DFT results

Within DFT-r2SCAN, Ir2MgPtY3Zn2 (Amm2) is found to have a C44 of 35.5 GPa, a C55 of 50.0 GPa and a C66 of 50.6 GPa.